First-principles data

monoclinic Na3In2RhO6 (C2/m, no. 12) was studied in r²SCAN, where its nearest neighbours (Rh–O) equals 2.09 Å, its nearest neighbours (In–O) equals 2.19 Å and its nearest neighbours (Na–O) equals 2.36 Å. Within r²SCAN, orthorhombic CsNaNbOF5 (Pbcn, no. 60) is found to have a nearest neighbours (Nb–O) of 1.75 Å, a nearest neighbours (Nb–F) of 1.95 Å, a nearest neighbours (Na–F) of 2.24 Å and a nearest neighbours (Cs–F) of 2.96 Å. monoclinic K3Cu2RhF9 (C2/m, no. 12) was studied in r²SCAN+U, where its nearest neighbours (Cu–F) equals 1.95 Å, its nearest neighbours (Rh–F) equals 2.00 Å and its nearest neighbours (K–F) equals 2.79 Å. monoclinic Tl3YCl6 (C2, no. 5) was studied in r²SCAN+rVV10, where its nearest neighbours (Y–Cl) equals 2.64 Å and its nearest neighbours (Tl–Cl) equals 3.08 Å.